Q: What does r²SCAN give for tetragonal RhTa2Ti2 [#139]?
A: The real part ε1 of the complex permittivity for 633 nm light is -6.7 and the imaginary permittivity ε″ at 633 nm is 20.

Q: What does r2SCAN+rVV10 and r2SCAN give for CdSb2 [Pna21]?
A: The piezoelectric stress coefficient e33 maximized over crystal orientation is 0.07 C/m2, the maximum d33 over all directions is 2.8 pC/N, the largest shear piezoelectric modulus d is 5.3 pC/N, the magnitude of dh is 0.7 pC/N, the piezoelectric voltage constant g33 maximized over crystal orientation is 23.6 mV m/N and the maximum thickness-mode electromechanical coupling coefficient k_t² is 0.1 %.

Task: estimate the r2SCAN+rVV10 result for cubic Cl6Cs2Pa [#225].
Answer: maximum phonon frequency 309 cm-1, average phonon frequency ⟨ω⟩ 120 cm-1, equivalent Debye temperature for the first phonon frequency moment 230 K, largest phonon DOS gap 117 cm-1, zero-point energy (ZPE) 22.3 meV atom⁻¹ and constant-volume specific heat capacity at 298 K 0.304 J g⁻¹ K⁻¹

Task: estimate the r²SCAN result for orthorhombic Cl2F2GaNa [#63].
Answer: energy offset between the first and second valence bands 0.10 eV

Task: estimate the r²SCAN result for Ba2PbB6O12 [R-3c].
Answer: rate of change of the band gap with pressure 22.2 meV/GPa, computed bandgap volume deformation potential αV -0.92 eV, computed V(∂Eg^dir/∂V) -0.43 eV and bulk modulus 41.5 GPa

Q: What does r²SCAN give for hexagonal InPtU [#189]?
A: The bulk modulus K is 111 GPa.

Task: estimate the r2SCAN + spin-orbit coupling result for conduction electrons in tetragonal Au2F12Sr [#115].
Answer: (PF/τ)_max (300 K) 10 ×10¹⁰ W/(m K² s), (PF/τ)_max (600 K) 18 ×10¹⁰ W/(m K² s) and (PF/τ)_max (900 K) 20 ×10¹⁰ W/(m K² s)

Q: What does r2SCAN+rVV10 give for the (110) surface of Cs4AuI3 [Im-3m] (against: Si)?
A: The surface ionization potential (semilocal DFT) is 4.83 eV and the surface EA (semi-local DFT) is 1.48 eV.

Task: estimate the r²SCAN result for tetragonal IrWZn [#129].
Answer: ε2^inter(0.5 eV) 33, ε2^inter(0.75 eV) 22, ε2^inter(1 eV) 23, ε2^inter(1.25 eV) 27, ε2^inter(1.5 eV) 33 and ε2^inter(2 eV) 27

Q: What does r2SCAN+rVV10 give for the RuO2 (100) [P42/mnm]/MoO3 (100) [Pnma] interface?
A: The minimum atom–atom distance between film and substrate is 2.55 angstrom and the potential step due to the interface dipole is -0.836 eV.

Q: What does MGGAC give for rhombohedral NaSSeY [#160]?
A: The harmonic mean of the directional hole effective masses is 0.632 m0 and the median optical transition energy E_med is 6.981 eV.

Task: estimate the r²SCAN result for triclinic F7PdScZn [#2].
Answer: V/N 12.1 Å³/atom